{"compound": "monoclinic Cs2Be2S3", "space_group": "C2/c, No. 15", "method": "r²SCAN+rVV10 shifted to the HSE06 gap", "onset of direct absorption at 1 per μm [eV]": 4.61, "theoretical onset above band gap [eV]": 0.21, "onset of direct absorption at 10 per μm [eV]": 4.91, "direct absorption at 589 nm [per μm]": 0.00, "efficiency of an ideal solar cell 0.5 μm thick by direct absorption [%]": 0.0}
{"compound": "monoclinic AlPO4", "space_group": "P2_1, No. 4", "method": "r²SCAN shifted to the HSE06 gap", "onset of direct absorption at 1 per μm [eV]": 9.06, "theoretical onset above band gap [eV]": 1.64, "onset of direct absorption at 10 per μm [eV]": 9.57, "direct absorption at 589 nm [per μm]": 0.00, "efficiency of an ideal solar cell 0.5 μm thick by direct absorption [%]": 0.0}
{"compound": "C13H11F6N4P", "space_group": "P21/m", "method": "r²SCAN+rVV10 shifted to the HSE06 gap", "onset of direct absorption at 1 per μm [eV]": 4.38, "theoretical onset above band gap [eV]": 0.02, "onset of direct absorption at 10 per μm [eV]": 4.39, "direct absorption at 589 nm [per μm]": 0.00, "efficiency of an ideal solar cell 0.5 μm thick by direct absorption [%]": 0.0}
{"compound": "triclinic C18H26MgN8O10S2", "space_group": "P-1, No. 2", "method": "r²SCAN+rVV10 shifted to the HSE06 gap", "onset of direct absorption at 1 per μm [eV]": 4.50, "theoretical onset above band gap [eV]": 0.06, "onset of direct absorption at 10 per μm [eV]": 4.52, "direct absorption at 589 nm [per μm]": 0.00, "efficiency of an ideal solar cell 0.5 μm thick by direct absorption [%]": 0.0}
{"compound": "triclinic Ba2Cu2VF12", "space_group": "P-1, No. 2", "method": "r²SCAN+U shifted to the HSE06 gap", "onset of direct absorption at 1 per μm [eV]": 3.24, "theoretical onset above band gap [eV]": 0.00, "onset of direct absorption at 10 per μm [eV]": 3.27, "direct absorption at 589 nm [per μm]": 0.00, "efficiency of an ideal solar cell 0.5 μm thick by direct absorption [%]": 1.4}
{"compound": "triclinic C15H8Br2N2", "space_group": "P-1, No. 2", "method": "r²SCAN+rVV10 shifted to the HSE06 gap", "onset of direct absorption at 1 per μm [eV]": 3.35, "theoretical onset above band gap [eV]": 0.10, "onset of direct absorption at 10 per μm [eV]": 4.23, "direct absorption at 589 nm [per μm]": 0.00, "efficiency of an ideal solar cell 0.5 μm thick by direct absorption [%]": 1.8}
{"compound": "monoclinic K2Ti2O5", "space_group": "C2/m, No. 12", "method": "r²SCAN shifted to the HSE06 gap", "onset of direct absorption at 1 per μm [eV]": 5.10, "theoretical onset above band gap [eV]": 0.05, "onset of direct absorption at 10 per μm [eV]": 5.46, "direct absorption at 589 nm [per μm]": 0.00, "efficiency of an ideal solar cell 0.5 μm thick by direct absorption [%]": 0.0}
{"compound": "monoclinic Rb3La2YSe6", "space_group": "C2/m, No. 12", "method": "r²SCAN+rVV10 shifted to the HSE06 gap", "onset of direct absorption at 1 per μm [eV]": 3.36, "theoretical onset above band gap [eV]": 0.44, "onset of direct absorption at 10 per μm [eV]": 3.49, "direct absorption at 589 nm [per μm]": 0.00, "efficiency of an ideal solar cell 0.5 μm thick by direct absorption [%]": 1.7}
{"compound": "triclinic C15H17N3O3", "space_group": "P-1, No. 2", "method": "r²SCAN+rVV10 shifted to the HSE06 gap", "onset of direct absorption at 1 per μm [eV]": 4.70, "theoretical onset above band gap [eV]": 0.02, "onset of direct absorption at 10 per μm [eV]": 4.78, "direct absorption at 589 nm [per μm]": 0.00, "efficiency of an ideal solar cell 0.5 μm thick by direct absorption [%]": 0.0}
{"compound": "BiAsO4", "space_group": "I41/a", "method": "r²SCAN shifted to the HSE06 gap", "onset of direct absorption at 1 per μm [eV]": 4.56, "theoretical onset above band gap [eV]": 0.18, "onset of direct absorption at 10 per μm [eV]": 4.82, "direct absorption at 589 nm [per μm]": 0.00, "efficiency of an ideal solar cell 0.5 μm thick by direct absorption [%]": 0.0}
{"compound": "Na3LiAg4Cl8", "space_group": "R-3m", "method": "r²SCAN shifted to the HSE06 gap", "onset of direct absorption at 1 per μm [eV]": 4.83, "theoretical onset above band gap [eV]": 0.78, "onset of direct absorption at 10 per μm [eV]": 5.90, "direct absorption at 589 nm [per μm]": 0.00, "efficiency of an ideal solar cell 0.5 μm thick by direct absorption [%]": 0.0}
{"compound": "Dion–Jacobson layered perovskite CsSr2Nb3O10", "method": "r²SCAN shifted to the HSE06 gap", "onset of direct absorption at 1 per μm [eV]": 4.02, "theoretical onset above band gap [eV]": 1.13, "onset of direct absorption at 10 per μm [eV]": 5.06, "direct absorption at 589 nm [per μm]": 0.00, "efficiency of an ideal solar cell 0.5 μm thick by direct absorption [%]": 0.0}
{"compound": "rhombohedral NiGa2O4", "space_group": "R3m, No. 160", "method": "r²SCAN+U shifted to the HSE06 gap", "onset of direct absorption at 1 per μm [eV]": 3.68, "theoretical onset above band gap [eV]": 0.84, "onset of direct absorption at 10 per μm [eV]": 4.72, "direct absorption at 589 nm [per μm]": 0.00, "efficiency of an ideal solar cell 0.5 μm thick by direct absorption [%]": 2.2}
{"compound": "C15H11BrO3S", "space_group": "P-1", "method": "r²SCAN+rVV10 shifted to the HSE06 gap", "onset of direct absorption at 1 per μm [eV]": 3.92, "theoretical onset above band gap [eV]": 0.01, "onset of direct absorption at 10 per μm [eV]": 3.92, "direct absorption at 589 nm [per μm]": 0.00, "efficiency of an ideal solar cell 0.5 μm thick by direct absorption [%]": 0.1}
{"compound": "rhombohedral Rb4Ce3BiS8", "space_group": "R-3m, No. 166", "method": "r²SCAN+rVV10 shifted to the HSE06 gap", "onset of direct absorption at 1 per μm [eV]": 3.29, "theoretical onset above band gap [eV]": 0.11, "onset of direct absorption at 10 per μm [eV]": 5.56, "direct absorption at 589 nm [per μm]": 0.00, "efficiency of an ideal solar cell 0.5 μm thick by direct absorption [%]": 1.7}
{"compound": "rhombohedral ZnCoF6", "space_group": "R-3, No. 148", "method": "r²SCAN+U shifted to the HSE06 gap", "onset of direct absorption at 1 per μm [eV]": 3.67, "theoretical onset above band gap [eV]": 0.08, "onset of direct absorption at 10 per μm [eV]": 3.92, "direct absorption at 589 nm [per μm]": 0.00, "efficiency of an ideal solar cell 0.5 μm thick by direct absorption [%]": 0.6}